DFT results

| compound | symmetry | functional | result |
|---|---|---|---|
| tetragonal Fe2CaSi2 | I4/mmm | r²SCAN | bulk modulus 94 GPa |
| orthorhombic GaLiK2As2 | Cmce | r²SCAN | quadrupole coupling size (Ga) 2.55 MHz; highest NQR line (Ga) 1.46 MHz |